First-principles data

formula & space group & case & method & remark & result \\
\hline
Ta₆O₁₃ & C2/m & - & r²SCAN & - & elastic modulus c46 3.8 GPa \\
Ru₂LaAs₂ & I4/mmm & single tin impurity atom & r²SCAN & it replaces As & solution energy at the solubility limit 0.66 eV; volume change of the host lattice 5.4 Å³ per solute atom \\